Formula	Symmetry	Case	Functional	Remark	r²SCAN barrier height E_b for dissociative chemisorption of gaseous NH3 [eV]
ZrMnSi	Pnma	(101) surface	r²SCAN	on (101), with the saddle 0.42 eV below the gas	0.00